Computed values

compound & space group & functional & result \\
\hline
Bi$_{2}$CdO$_{4}$ & I4$_{1}$/amd & DFT (r2SCAN) & unit cell volume (112 atoms) 1982 Å³ \\
In$_{2}$HfN$_{2}$ & R$\bar{3}$m & HSE06+D3(BJ) & unit cell volume (hexagonal axes) 242.0 Å³; number of formula units Z 3 \\
Cs$_{2}$TlAs & Amm2 & r2SCAN+rVV10 & unit cell volume (8 atoms) 342.0 Å³; volume per atom 42.75 Å³ \\
Fe$_{2}$PtNi$_{3}$ & P4/mmm & DFT (PBEsol) & unit cell volume (Z = 1) 69.58 Å³ \\
Cs$_{3}$Na$_{2}$Cl$_{3}$IBr & I$\bar{4}$m2 & DFT (r2SCAN) & unit cell volume 829.6 Å³; number of formula units Z 2 \\
Li & Fm-3m & MACE-MPA-0 (machine-learned potential) & unit cell volume (4 atoms) 79.98 Å³ \\
Li$_{4}$AgI$_{5}$ & I4/mmm & DFT (PBE) & unit cell volume (Z = 2) 557.1 Å³; volume per atom 27.85 Å³ \\
LiLa$_{2}$AuO$_{2}$Se$_{2}$ & P$\bar{4}$m2 & vdW-DF-C09 & unit cell volume (8 atoms) 151.7 Å³ \\
SrCdRuO$_{4}$ & I4mm & DFT (PBEsol) & unit cell volume (14 atoms) 179.1 Å³; volume per atom 12.79 Å³ \\
LaMnIrP$_{2}$ & F222 & MACE-MPA-0 (machine-learned potential) & unit cell volume 1001 Å³; number of atoms in the cell 60 \\
Ho$_{6}$CoPb$_{2}$ & P$\bar{6}$2m & DFT (r2SCAN) & unit cell volume (9 atoms) 242.1 Å³ \\
SnNi$_{3}$Au$_{3}$In$_{3}$ & P3m1 & DFT (PBEsol) & unit cell volume (Z = 1) 186.9 Å³; volume per atom 18.69 Å³ \\
Sc$_{3}$PtZn$_{2}$ & P$\bar{3}$m1 & SOGGA11 & unit cell volume 114.4 Å³; number of atoms in the cell 6 \\
Cd$_{5}$PbSe$_{6}$ & P$\bar{3}$m1 & DFT (PBEsol) & unit cell volume 277.0 Å³; number of formula units Z 1 \\
ordered AlAs$_{0.75}$P$_{0.25}$ & P$\bar{4}$3m & MACE-MPA-0 (machine-learned potential) & unit cell volume (8 atoms) 181.2 Å³ \\
La$_{2}$Pt$_{3}$ZnSn$_{4}$ & P$\bar{4}$m2 & DFT (PBEsol) & unit cell volume 222.4 Å³; number of formula units Z 1 \\